Calculated properties

Within GGA-PBE, monoclinic Cd1 Nb2 S7 Zn1 in C2 is found to have a unit cell volume (Z = 2) of 542.3 Å³.